We ran DFT (PBEsol) on orthorhombic MnTh2N3 (space group Immm) and found that its ħω_p for each spin channel is 1.3 eV, its DOS at EF per spin channel is 0.10 per eV per atom, its electron–phonon coupling constant λ for each spin channel is 0.16 and its transport electron-phonon coupling constant for each spin channel is 0.16. We ran r2SCAN+rVV10 with HSE06 band edges on K on Ba's site in BaMg5Bi4 (space group P-3m1) and found that its (0/-1) CTL above the VBM is 0.01 eV and its (0/-1) CTL below the CBM is 0.58 eV. We ran r2SCAN meta-GGA on ScAlN2 (space group Pmc21) and found that its electronic part of the relative permittivity (εel) is 5.37, its lowest Γ-point optical vibrational wavenumber is 153 cm-1 and its max. Gamma-point phonon frequency (incl. LO/TO splitting) is 862 cm-1. We ran HSE06 hybrid DFT on tetragonal LiTaN2 (space group I-42d) and found that its second-order elastic constant C13 is 72.35 GPa, its second-order elastic constant C33 is 158.4 GPa, its second-order elastic constant C44 is 64.03 GPa, its Voigt-Reuss-Hill Poisson ratio ν_VRH is 0.257, its longitudinal sound velocity vl (polycrystalline) is 4.567 km/s and its transverse sound velocity vt of the polycrystalline aggregate is 2.613 km/s. We ran r2SCAN+rVV10 on monoclinic Ba2GeSb2 (space group C2/m) and found that its D(EF) is 0.019 per eV per atom. We ran r2SCAN meta-GGA on cubic CaLaPd6B (space group F-43m) and found that its density is 9.19 g/cm3, its decomposition energy ΔEd (compound minus competing phases) is -12 meV/atom, its crystal binding energy relative to isolated atoms is 4.84 eV per atom and its DOS(EF) is 0.44 per eV per atom. We ran r2SCAN meta-GGA on monoclinic Ba3P14 (space group P21/c) and found that its elastic constant C44 is 14.6 GPa, its elastic constant C55 is 11.7 GPa, its elastic constant C66 is 19.3 GPa, its elastic constant C15 is 1.2 GPa, its elastic constant C25 is 4.4 GPa and its elastic constant C35 is -2.0 GPa. We ran r2SCAN meta-GGA on monoclinic CoAsP (space group P21) and found that its ⟨V_Bader⟩(Co) is 10.4 Å^3, its ⟨V_Bader⟩(As) is 16.6 Å^3 and its ⟨V_Bader⟩(P) is 15.4 Å^3. We ran r2SCAN meta-GGA on trigonal BaRhAsO6 (space group P312) and found that its Vzz at the As nucleus is 1.65 ×10²¹ V/m², its asymmetry parameter of the electric field gradient at As is 0.13, its absolute value of eQV_zz/h at the arsenic nucleus is 12.4 MHz, its highest As NQR frequency is 6.22 MHz, its Vzz at the O nucleus is 8.36 ×10²¹ V/m² and its asymmetry parameter of the electric field gradient at O is 0.99. We ran DFT (PBEsol) on rhombohedral LuCoH6 (space group R-3m) and found that its electron band mass is 0.65 m₀. We ran a test of r2SCAN+U's magnetic order (no splitting calculated) on rhombohedral MgNi4O8 (space group R-3m) (remark: not an altermagnet) and found that its average altermagnetic spin splitting (HSE06) is 0.000 eV. We ran r2SCAN meta-GGA on orthorhombic K5LaO4 (space group Immm) and found that its energy separation between the two highest valence bands is 0.00 eV. We ran r2SCAN meta-GGA on tetragonal La2Ir3AuSn4 (space group P-4m2) and found that its Re(ε) at 633 nm is -0.80 and its dielectric loss factor ε″ at 633 nm wavelength is 13. When tetragonal CuCoFeF6 (space group P42nm) is calculated with r2SCAN+U, the rms thermal displacement of F atoms parallel to c at 298 K is 0.108 Å and the 298 K rms displacement ⟨u_⊥c²⟩^(1/2) of fluorine atoms is 0.129 Å. When orthorhombic C3H10CdCl3N (space group Pnma) is calculated with r2SCAN+rVV10, the bulk/shear modulus ratio is 1.98, the speed of sound (longitudinal) is 3.44 km/s, the S-wave velocity VS is 1.89 km/s, the average acoustic velocity is 2.10 km/s, the TD is 278 K and the κL,min is 0.79 W/(m K). We ran r2SCAN meta-GGA on monoclinic Ir2Al8Ge (space group C2/m) and found that its elastic constant C11 is 253 GPa, its elastic constant C12 is 92.5 GPa, its elastic constant C13 is 74.1 GPa, its elastic constant C22 is 191 GPa, its elastic constant C23 is 84.3 GPa and its elastic constant C33 is 285 GPa.